- strontium bismuth gallium sulfide Sr2BiGaS5 (Cmc21): r2SCAN+rVV10 (remark: without LO-TO splitting) ω_max(Γ) 392 cm^-1
- WV2Se4Te2 (P3m1), spin-restricted: OFR2 electronic density of states near the Fermi level (within about 0.2 eV) 0.971 states/eV per atom
- FeSnSbO6 (P42nm), absolute temperature 300 K: r2SCAN+U a-axis lattice thermal conductivity of a single 100 nm grain 12 W/mK, κL along b in a single 100 nm grain 12 W/mK, κL ∥ c (within one 100 nm grain) 13 W/mK
- manganese titanium selenide MnTiSe4 (P-3m1): r2SCAN shear modulus of elasticity 16 GPa, Young's modulus 40 GPa
- rubidium ozonide (RbO3) (P21): r2SCAN Rb-site Vzz -1.63 ×10²¹ V/m², electric field gradient asymmetry η at the rubidium nucleus 0.63, Rb quadrupolar coupling constant CQ (absolute value) 5.25 MHz, highest Rb NQR frequency 2.79 MHz
- Sc2MgGeO5 (P3m1): LDA (remark: doubtful: it includes the strain energy of another functional's geometry) ΔEf -2.91 eV atom⁻¹
- intermetallic MnAgZnIn (P4mm), [110] axis strained uniaxially by -0.75%: PET-OMat-S (machine-learned potential) (remark: doubtful: it relaxed to a cell whose proportions differ from the given one's by over 8%; without LO-TO splitting) ω_max(Γ) 200 cm^-1
- Bi4(BO3)4(O2) (P-1): r2SCAN net μ_spin (SOC) 1.00 μB per formula unit
- CsPdNpTe3 (P21/m): r2SCAN+rVV10 ΔEf -1.01 eV atom⁻¹
- intermetallic NiPtAu2 (P4mm): r2SCAN density of states at the Fermi energy including spin-orbit interaction 0.73 per eV per atom
- TiGeO4 (I41/a): r2SCAN strong-absorption onset (α = 10 μm⁻¹) 3.177 eV, reflectance at 589 nm 19.53 %, refractive index at 589 nm 2.583, imaginary part of the refractive index at 589 nm 0.000, refractive index at 193 nm 2.261, imaginary part of the refractive index at 193 nm 1.541
- rubidium sodium copper bromide Rb2NaCu2Br6 (C2/m): r2SCAN+U+rVV10 dNN(Cu–Br) 2.32 Å, dNN(Na–Br) 2.89 Å, dNN(Rb–Br) 3.42 Å
- intermetallic Ti2VMo2 (R-3m): PBEsol bulk modulus B0 184 GPa
- zirconium zinc antimonide Zr2ZnSb3 (P-4m2): r2SCAN shear modulus of elasticity 54 GPa, Young's modulus 135 GPa
- Sc2S3 (C2/m), temperature: 300: r2SCAN lattice thermal conductivity κL in the c direction at 300 K from the phonon BTE with the r2SCAN functional 4.30 W/mK
- Mg3Zr (P4/nmm): r2SCAN unscreened Drude plasma frequency ħω_p 4.94 eV, unscreened plasma energy (minimum over polarisation directions) 3.66 eV, energy of the lowest plasmon mode 12.09 eV, −Re(ε)/Im(ε) at a wavelength of 633 nm 1.2, solar absorptance at zero transmittance 22 %, daylight transmission at 10 nm thickness 20 %
- Bi2PdAuO6 (P21/c): HSE06 max abs(m) in Pd atomic spheres 0.54 Bohr magnetons, max abs(m) in O atomic spheres 0.11 Bohr magnetons
- lead mercury tin selenide Pb2HgSnSe4 (P2/m): PBEsol ΔEf -0.39 eV atom⁻¹
- intermetallic ZrNiZnAl (P-3m1): r2SCAN ab-plane electron-phonon resistivity at 300 K 56.63 micro-ohm cm, phonon contribution to the c-axis resistivity at 300 K 62.94 micro-ohm cm, electron-phonon coupling parameter 0.386, electron mean free path at 300 K 5.445 nm
- PrBiO2Cl2 (P4mm): r2SCAN ΔEf -2.40 eV atom⁻¹
- intermetallic LiYPdSn (F-43m): SevenNet-0 (machine-learned potential) ΔEf -0.81 eV atom⁻¹
- lutetium aluminum hydride LuAlH6 (R-3m): MACE-MPA-0+D3(BJ) (machine-learned potential) atomic volume 7.7 Å3/atom
- Na2CaP4O12 (P4/nbm), holes: r2SCAN + spin-orbit coupling Seebeck coefficient (1e+18 cm⁻³ doping, 300 K) 568 μV/K, Seebeck coefficient (1e+19 cm⁻³ doping, 300 K) 371 μV/K, Seebeck coefficient (1e+20 cm⁻³ doping, 300 K) 184 μV/K
- lithium nickel oxide Li6Ni2O7 (P-1): HSE06 calculated band gap 2.03 eV